First-principles data

Q: What does r²SCAN give for tetragonal BaMg$_2$Sn$_2$ (P4/nmm)?
A: The calculated E$_{gap}$ is 0.0 eV.

Q: What does r2SCAN+U give for monoclinic FrNiO$_2$ (C2/m)?
A: The energy above the hull (EAH) is 0.0 meV per atom, the volumetric mass density is 5.67 g/cc and the formation energy E$_f$ calculated with spin–orbit coupling (SOC) is -1.192 eV per atom.

Q: What does r2SCAN+U give for CdFe2(AsO4)2(OH)2 (P21/c)?
A: The volumetric mass density is 4.48 g/cc and the E$_{hull}$ (compound itself excluded from the hull) is 9 meV per atom.

Q: What does r2SCAN with HSE06 band edges give for silicon substituting for vanadium in sulvanite-type Cu$_3$VSe$_4$ (remark: further charges may be stable)?
A: The no. of unpaired electrons for defect charge 0 is 1 and the no. of unpaired electrons for defect charge -1 is 0.00.

Q: What does PET-OMat-S (machine-learned potential) give for orthorhombic Ti$_2$Pt$_3$Ni$_3$ (Pmmm)?
A: The formation energy from the elements is -0.7 eV per atom.

Task: estimate the r²SCAN result for Ra2PtScO6 (Fm-3m).
Answer: net magnetization 0.1 μB per atom

Q: What does r²SCAN give for Mg8B5N10I (Imma)?
A: The Pugh ratio (K/G) is 2.99, the longitudinal sound velocity is 6.95 km/s, the sound velocity v$_T$ (shear mode) is 3.34 km/s, the average speed of sound is 3.76 km/s, the Debye characteristic temperature is 456 K and the minimum lattice thermal conductivity κ$_{min}$ is 1.3 W/mK.

Q: What does r²SCAN give for monoclinic Ba$_2$YAg$_5$S$_6$ (C2/m)?
A: The net magnetization is 0.0 μB per atom.